1. Ni$_{8}$Cu$_{3}$ZnGa$_{2}$Ge$_{5}$ (space group No. 6): r2SCAN magnetic moment per formula unit 0.00 μB
2. PdNiF$_{6}$ (space group No. 148): LDA+U magnetic moment 1.98 μB/formula unit
3. Pb$_{2}$TiRuO$_{6}$ (space group No. 123): PBE (remark: another spin order may be lower) magnetic moment 0.77 μB/formula unit
4. MnZr$_{3}$N$_{5}$ (space group No. 12): r2SCAN total magnetic moment 0.00 μB/formula unit
5. BaCr$_{2}$Ga$_{2}$O$_{7}$ (space group No. 15): PBE+U (remark: another spin order may be lower) total spin moment per formula unit 6.0 μB
6. MgZr2N3 (space group Cmmm): r2SCAN total magnetic moment per formula unit 0.00 Bohr magnetons
7. PtMn (space group No. 221): BEEF-vdW (remark: not the ground state) total spin moment per formula unit 4.53 μB
8. iridarsenite (iridium diarsenide): r²SCAN+rVV10 total magnetic moment 0.00 μB/formula unit
9. CuCd2GaTe4 (space group I-42m): r²SCAN+rVV10 magnetic moment per formula unit 0.00 μB
10. CsFeTiO$_{4}$ (space group No. 216): r²SCAN+U total magnetic moment per formula unit 0.00 Bohr magnetons
11. Cu2PdO4 (space group C2/m): r2SCAN (remark: the magnetic order is undecided) total spin moment 0.32 μB/formula unit
12. Rb2K2Co3O5 (space group P-1): PBE+U magnetic moment 0.00 μB per formula unit